Task: estimate the MACE-MPA-0 (machine-learned potential) result for Pb₂Mn (I4/mcm) (remark: not the ground state).
Answer: cell volume V 294.0 Å³ and number of formula units Z 4

Task: estimate the GGA-PBEsol result for InBi (P4/nmm).
Answer: cell volume V (Z = 2) 116.5 Å³

Q: What does r²SCAN give for UAsP (P4/nmm)?
A: The cell volume V is 123.8 Å³ and the number of formula units Z is 2.

Task: estimate the r²SCAN+rVV10 result for wolframite-type WNiO₄.
Answer: cell volume V 126.1 Å³ and number of atoms in the cell 12

Q: What does GGA-PBE give for Sn₄Sr₃BaO₁₂ (Im3̄m)?
A: The cell volume V is 575.9 Å³ and the number of formula units Z is 2.

Q: What does PET-OMAD-S (machine-learned potential) give for InCuAu₂ (I4/mmm)?
A: The cell volume V is 132.6 Å³, the number of formula units Z is 2 and the volume per atom is 16.57 Å³.

Task: estimate the r²SCAN result for CsNa2CuSe2 (P4mm).
Answer: cell volume V (Z = 1) 189.0 Å³

Task: estimate the r²SCAN result for GaInBP₃ (P6₃mc).
Answer: cell volume V 228.2 Å³ and number of atoms in the cell 12